compound; space group; theory; largest long-lived d-shell local moment in the paramagnetic state [μ_B]; highest instantaneous on-site magnetic moment of the d electrons [μ_B]
CrZr2NbN4; I-4m2; PBEsol+DMFT; 3.106; 3.347